HSE06 hybrid DFT gives monoclinic CdAuS2 (C2/m) a theoretical least direct gap of 1.55 eV.
r2SCAN + spin-orbit coupling predicts that BiRhTeO6 (P-31c) (remark: The undoped crystal's own electrons and holes change the coefficient by 10 μV/K or more up to 10¹⁸ per cm³ at 900 K, and the second set's often at heavier doping and lower temperature too. Those values hang on the gap, and on giving electrons and holes the same relaxation time. r2SCAN usually makes a gap too narrow. HSE06 gives these bands a gap of 2.36 eV) has a undoped Seebeck coefficient (600 K) of -552 μV/K and a undoped Seebeck coefficient (900 K) of -425 μV/K.